First-principles data

SnSe (010) [Cmcm] deposited on InSe (0001) [P6<sub>3</sub>/mmc] by r2SCAN+rVV10 → work of interfacial separation 0.31 J/m², shortest interatomic distance across the interface 3.40 Å, interface dipole (ID) -0.10 eV